{"formula": "w-BN", "sg": "P63mc", "xc": "DFT-PBE", "unit cell volume (Z = 2) [Å³]": 23.86}
{"formula": "B2 CoGa", "sg": "Pm-3m", "xc": "r2SCAN+rVV10", "cell volume (Z = 1) [Å³]": 22.81}
{"formula": "Sr9O6N2", "sg": "P-31m", "xc": "DFT-HSE06", "volume of the conventional unit cell [Å³]": 325.0, "number of formula units Z": 1, "volume per atom [Å³]": 19.12}
{"formula": "barium calcium magnesium phosphide (BaCaMg₄P₄)", "sg": "Cmmm", "xc": "BEEF-vdW", "conventional cell volume [Å³]": 462.5, "number of atoms in the cell": 20}
{"formula": "lanthanum nickel iodide (La₂Ni₂I)", "sg": "C2", "xc": "DFT-r2SCAN", "cell volume V (10 atoms) [Å³]": 263.4}
{"formula": "tin iridium oxide (SnIrO₄)", "sg": "Cmmm", "xc": "DFT-r2SCAN", "conventional cell volume (Z = 2) [Å³]": 137.6}
{"formula": "C₁₄H₁₀Ga₂Cl₄O₄", "sg": "P1̄", "xc": "vdW-DF3-opt2", "conventional cell volume (Z = 1) [Å³]": 436.1}
{"formula": "intermetallic LuZnSn₂", "sg": "P4/nmm", "xc": "WC", "unit cell volume [Å³]": 173.7, "number of atoms in the cell": 8}
{"formula": "intermetallic YSc₂Mg", "sg": "P4mm", "xc": "DFT-r2SCAN", "cell volume V (4 atoms) [Å³]": 105.8}
{"formula": "radium thorium bromide (RaThBr₆)", "sg": "Pc", "xc": "r2SCAN+rVV10", "volume of the unit cell (16 atoms) [Å³]": 633.3}
{"formula": "magnesium indium selenide (MgIn₂Se₄)", "sg": "P4̄2m", "xc": "B3LYP", "cell volume V (7 atoms) [Å³]": 212.6}
{"formula": "Ca2RhIrO6", "sg": "P21/c", "xc": "DFT-r2SCAN", "unit cell volume [Å³]": 227.4, "number of formula units Z": 2, "volume per atom [Å³]": 11.37}
{"formula": "FeV2O4", "sg": "Fd-3m", "xc": "BLYP", "cell volume V (56 atoms) [Å³]": 615.4}
{"formula": "BaSm2O4", "sg": "Pnma", "xc": "DFT-r2SCAN", "unit cell volume [Å³]": 463.7, "number of formula units Z": 4}
{"formula": "osmium zinc boride (Os₅ZnB₄)", "sg": "P6̄m2", "xc": "DFT-PBE", "unit cell volume (10 atoms) [Å³]": 112.6}
{"formula": "Pt3Te4Se2", "sg": "R3", "xc": "rev-vdW-DF2", "unit cell volume (hexagonal axes, 27 atoms) [Å³]": 636.3}